- BaSr3Si8 (R32): PBEsol αV/3 (300 K) 11.00 10⁻⁶/K, Grüneisen γ(300 K) 1.266, constant-pressure heat capacity at 300 K 275.4 J/(mol K), S at 298.15 K 378.4 J/(mol K)
- ordered YPd₂Ga₀.₅Al₁.₅ (P-4m2, No. 115): r²SCAN distance to the convex hull 57 meV/atom, E_coh 4.70 eV per atom, density of states at the Fermi energy 0.60 per eV per atom, unrenormalised electronic heat capacity coefficient 7.10 mJ/(mol K²), crystal density 6.82 g/cm3
- NbPt2 (I4/mmm): PBEsol lowest optical-branch frequency at the BZ center (negative for an imaginary mode) 112.1 cm⁻¹, αV/3 (300 K) 8.703 10⁻⁶/K, in-plane (⊥ c) coefficient of linear thermal expansion at 300 K 8.851 10⁻⁶/K, linear thermal expansion coefficient parallel to the c axis at 300 K 8.406 10⁻⁶/K, Grüneisen γ(300 K) 2.709, constant-pressure heat capacity at 300 K 74.73 J/(mol K)
- LiB₁₃C₂ (Imma, No. 74): r²SCAN phonon contribution to the entropy (T = 50 K) 2 J/(mol K), phonon contribution to the entropy (T = 100 K) 11 J/(mol K), phonon contribution to the entropy (T = 200 K) 48 J/(mol K), phonon contribution to the entropy (T = 298 K) 104 J/(mol K), phonon contribution to the entropy (T = 600 K) 278 J/(mol K), phonon contribution to the entropy (T = 1000 K) 451 J/(mol K)